Simulation summary

Within DFT (r2SCAN), Ti2VNi9 (space group P-6m2) (remark: the magnetic order is undecided) is found to have a magnetic moment per formula unit of 0.99 μB.
Within MS2, GaMnPt₂ (space group Fm3̄m, No. 225) (remark: another spin order may be lower) is found to have a net magnetic moment of 4.24 μB per formula unit.
gupeiite (Fe₃Si) was studied in revPBE, where its magnetic moment equals 5.13 μB/formula unit.
Within DFT (r2SCAN), Ru2TiSb (space group I4/mmm) is found to have a magnetic moment of 0.00 μB per formula unit.
Ir₂V₂Ge₉ (space group Imm2, No. 44) was studied in DFT (r2SCAN), where its total magnetic moment equals 0.00 μB/formula unit.
EuZr(BO3)2 (space group P21/m) was studied in DFT (r2SCAN) (remark: the magnetic order is undecided), where its magnetic moment per formula unit equals 7.0 μB.
Within DFT-PBE, GaPt₂B (space group Amm2, No. 38) is found to have a total spin moment of 0.00 μB/formula unit.
Within MGGAC, ErNi2Ge2 (space group I4/mmm) (remark: other calculations of this phase find no net moment) is found to have a net magnetic moment per formula unit of 2.81 μB.
Within DFT (r2SCAN), TaHf₃N₄ (space group Pm3̄m, No. 221) is found to have a magnetic moment per formula unit of 0.00 μB.
Within DFT-PBE, HgGdCsSe₃ (space group Cmcm, No. 63) (remark: in its own antiferromagnetic order) is found to have a total spin moment of 0.00 μB/formula unit.
Within DFT (LDA), D022 VPd3 (space group I4/mmm) is found to have a total spin moment of 0.00 μB/formula unit.
Within hybrid DFT (HSE06), ZrCu₂F₈ (space group I422, No. 97) (remark: another spin order may be lower) is found to have a total spin moment of 2.00 μB/formula unit.